At the r2SCAN+rVV10 level, CdAlBiTe (R3m, rhombohedral) shows a percent change of axes for 1 percent of volume (a) of 0.35 and a percent change of axes for 1 percent of volume (c) of 0.30.

According to r2SCAN, Rb2LiGaF6 (R-3m, rhombohedral) has a percent change of axes for 1 percent of volume (a) of 0.35 and a percent change of axes for 1 percent of volume (c) of 0.31.